First-principles data

| formula | space group | theory | result | observed |
|---|---|---|---|---|
| wurtzite magnesium telluride | - | r2SCAN0 | formation enthalpy -1.2 eV/atom | formation enthalpy -208 kJ/mol, or -1.08 eV/atom (wurtzite (B4), 298 K) |
| CaLa2Ta2N6 | I4/mmm, #139 | DFT-r2SCAN | electric field gradient (EFG) Vzz at calcium nuclei -0.66 ×10²¹ V/m²; ηQ(Ca) 0.00; magnitude of e²qQ/h at the Ca site 0.651 MHz; maximum calcium nuclear quadrupole resonance (NQR) frequency 0.139 MHz; electric field gradient (EFG) Vzz at lanthanum nuclei -14.2 ×10²¹ V/m²; ηQ(La) 0.00 | - |
| C8H24La2O20P4 | P-1, #2 | r2SCAN+rVV10 | volume 10 Å³/atom | - |
| Na2Li2TiS4 | I-42m | DFT-r2SCAN | volume 24 Å³/atom | - |
| Mg2TiAu3 | P4/mmm, #123 | DFT-r2SCAN | nearest-neighbour bond length d(Ti–Au) 2.82 Å; nearest-neighbour bond length d(Mg–Au) 2.83 Å | - |
| Li2Se (110) (Fm-3m)/B6As (10-11) (R-3m) heterojunction | - | r2SCAN+rVV10 with HSE06 band edges | barrier height for holes going from Li2Se to B6As -0.72 eV; barrier height for electrons going from B6As to Li2Se -0.43 eV | - |
| FeRuIr | Imm2, #44 | DFT-r2SCAN | electric field gradient (EFG) Vzz at iron nuclei 1.86 ×10²¹ V/m²; electric field gradient (EFG) Vzz at ruthenium nuclei -0.91 ×10²¹ V/m²; magnitude of e²qQ/h at the Ru site 10.2 MHz; maximum ruthenium nuclear quadrupole resonance (NQR) frequency 2.97 MHz | - |
| Ga4GeSb2Te | I-42m, #121 | r2SCAN+rVV10 and r2SCAN | hole Fröhlich coupling constant 0.093; stabilisation energy of the hole polaron 2.2 meV; ⟨ħω_LO⟩ 24 meV | - |